First-principles data

With r2SCAN+rVV10, we obtain for monoclinic AgBiO2 (No. 11) a calculated least direct gap slope with log volume of 1.18 eV and a hydrostatic bulk modulus of 42.3 GPa.
With r²SCAN, we obtain for tetragonal HfNb2O6 (No. 136) a bulk modulus of 238 GPa.
With PET-OMat-S (machine-learned potential), we obtain for Hg2Zn3S4Se (R3m) a shear modulus (Hill average) of 22.62 GPa, a Young's modulus (Hill average) of 59.82 GPa, an elastic constant C11 of 81.77 GPa, an elastic constant C12 of 39.41 GPa, an elastic constant C13 of 38.91 GPa and an elastic constant C33 of 112.1 GPa.
With r²SCAN, we obtain for orthorhombic Co3IrPt4 (No. 51) a magnetisation of 0.85 T and a spin polarisation at Fermi level of -37 %.
With PBEsol, we obtain for tetragonal CuAgZnGeS4 (No. 82) an elastic constant C13 of 67.08 GPa, an elastic constant C33 of 102.8 GPa, an elastic constant C44 of 38.24 GPa, a Poisson's ratio (Hill average) of 0.342, a longitudinal speed of sound in a polycrystal of 4.960 km/s and a transverse speed of sound in a polycrystal of 2.430 km/s.
Calculations on tetragonal Sc2Pt3AuSi4 (No. 115) with r²SCAN yield a volume of 17 Å³/atom.
Calculations on triclinic ScPSe3S (No. 2) with HSE06 yield a calculated least direct gap of 1.97 eV and a calculated band gap with spin-orbit coupling of 1.84 eV.
With r²SCAN, we obtain for tetragonal LaNbMnGe2 (No. 119) a site moments (La) of -0.11 μB, a site moments (Nb) of -0.44 μB and a site moments (Mn) of 3.66 μB.